Calculated properties

Compound, Space group, System, Method, Remark, Result
orthorhombic ScY3CSb2, Immm, -, r2SCAN, -, "sizes of spin moments (with spin-orbit coupling, Sc) 0.19 μB; net spin moment (with spin-orbit coupling) 1.35 μB per formula unit"
monoclinic Zn2Ge2As3P, C2, Sb on the Ge site (Sb_Ge), r²SCAN with HSE06 band edges, -, zero phonon line (hole capture at charge 0) 1.13 eV; relaxation energy (hole capture at charge 0) 0.19 eV; mean phonon energy (hole capture at charge 0) 26 meV; lower bound on the Huang Rhys factor (hole capture at charge 0) 7.4; classical barrier to nonradiative capture (hole capture at charge 0) 1.16 eV; emission peak if radiative (hole capture at charge 0) 0.94 eV
Ag2BeSnS4, I-42m, -, HSE06 + SOC, -, undoped Seebeck coefficient with scattering by density of states (900 K) -791 μV/K
rhombohedral GaScLi2Cl6, R3, -, r2SCAN, -, nearest neighbours (Li–Cl) 2.49 Å; nearest neighbours (Sc–Cl) 2.50 Å; nearest neighbours (Ga–Cl) 2.84 Å
triclinic TaCsSiS5, P-1, -, HSE06, -, calculated band gap 1.65 eV
GaBiTe2, R-3m, -, r²SCANh, doubtful, calculated band gap 0.53 eV
orthorhombic AuTi4C2, Cmcm, -, r2SCAN, -, elastic constant (C44) 85.4 GPa; elastic constant (C55) 117 GPa; elastic constant (C66) 141 GPa
tetragonal Ag5CsTe3, P42/mnm, -, B3LYP, -, calculated least direct gap 1.32 eV
cubic Pt2Zr4N, Fd-3m, (211) slab, r²SCAN+rVV10, -, surface energy 2.41 J/m2
hexagonal NbInS2, P-6m2, -, HSE06, -, calculated band gap 0.00 eV
Ca2MgIn2As2Te2, P63/mmc, -, r²SCAN+rVV10, -, net moment 0.00 μB/atom
tetragonal Au3Cr, I4/mmm, "neutral Cr vacancy (V_Cr), simulation box of 32 atoms", PBEsol, -, density of states within about 0.4 eV of the Fermi level 0.370 states/eV per atom; spin polarisation near the Fermi level 0.87 %; net spin moment of the cell 4.3 μB; largest spin moment on one atom 3.644 μB
tetragonal TiHfCrO6, P42nm, -, r²SCAN+U shifted to the HSE06 gap, -, refractive index at 589 nm (across c) 3.12; refractive index at 589 nm (along c) 2.79
ZrMnAu6, C2/m, -, r2SCAN, -, plasma frequency 4.34 eV; rms Fermi velocity 5.97 ×10⁵ m/s; resistivity times mean free path 16.6 ×10⁻¹⁶ Ω m²; lowest plasma frequency 3.79 eV; highest plasma frequency 4.84 eV; resistivity times mean free path along best axis 13.3 ×10⁻¹⁶ Ω m²
K3V5O14, P31m, holes, r²SCAN + SOC, -, Seebeck coefficient at 600 K (doping 1e+18 per cm³) 819 μV/K; Seebeck coefficient at 600 K (doping 1e+19 per cm³) 620 μV/K; Seebeck coefficient at 600 K (doping 1e+20 per cm³) 422 μV/K; Seebeck coefficient at 600 K (doping 1e+21 per cm³) 223 μV/K
tetragonal Zn2NdGe2, I4/mmm, -, r²SCAN with the coupling to phonons, -, Sommerfeld coefficient γ in r2SCAN 7.63 mJ/(mol K²)
orthorhombic Fe2YAsN, Cmcm, -, r2SCAN, -, volume 14.1 Å³/atom
orthorhombic Ni4Sc3As4, Immm, -, r2SCAN, "metallic, and in good metals electrons carry most of the heat", bulk over shear modulus 1.91; longitudinal sound speed 5.89 km/s; transverse sound speed 3.27 km/s; mean sound speed 3.65 km/s; Debye temperature 442 K; minimum lattice thermal conductivity 1.1 W/(m K)
rhombohedral Zn2Hg3S4Te, R3m, -, PBEsol, -, lowest optical phonon at the zone centre (negative if imaginary) 20.67 cm⁻¹
monoclinic Au2La3, C2/m, -, r2SCAN, -, states at Fermi level with spin-orbit coupling 0.94 per eV per atom
Pb4Bi2O, I4/mmm, on the lattice of Ca4Bi2O, PBEsol, -, lowest optical phonon at the zone centre (negative if imaginary) -173.5 cm⁻¹
triclinic C42H30N2O2, P-1, -, r²SCAN + SOC, -, r2SCAN gap with the coupling 1.97 eV
monoclinic IrNa2Rb2O4, P21/c, -, r2SCAN, -, bulk modulus 48 GPa
tetragonal IrZr2, I4/mmm, -, r2SCAN, -, lowest optical phonon at the zone centre (negative if imaginary) 119.9 cm⁻¹; resistivity from phonons at 300 K (in the basal plane) 34.50 μΩ cm; resistivity from phonons at 300 K (along c) 35.27 μΩ cm; electrons' mean free path at 300 K 4.823 nm